DFT results

HSE06 run on Al1 B1 O4 Zn1 in I-4, at 12 GPa finished: theoretical energy gap = 6.48 eV
LAK run on Cs3TaO4 in Imm2 finished: theoretical energy gap = 3.74 eV
HSE06 run on AgPtSbS3 in P212121 finished: theoretical energy gap = 1.66 eV
HSE06 run on C9H14N2O2 in P-1 finished: theoretical energy gap = 5.93 eV